Calculated properties

Zr4CNS2 (P-3m1, trigonal) was studied in r²SCAN (remark: metallic, and in good metals electrons carry most of the heat), where its bulk over shear modulus equals 1.63, its longitudinal sound speed equals 7.15 km/s, its transverse sound speed equals 4.16 km/s, its mean sound speed equals 4.61 km/s, its Debye temperature equals 554 K and its minimum lattice thermal conductivity equals 1.4 W/(m K).